DFT results

According to r2SCAN+U+rVV10 and HSE06, fluckite CaMn(HAsO₄)₂·2H₂O has a centre of the most intense infrared absorption band of 2972 cm-1, an IR intensity of the most intense mode of 3872 km/mol, an infrared intensity sum of 19238 km/mol and a maximum polar-mode LO frequency ω_LO of 3666 cm-1.

According to r²SCAN, SnZn₄Ag₃Sr₂ (P4̄m2) has a B_0 of 58 GPa.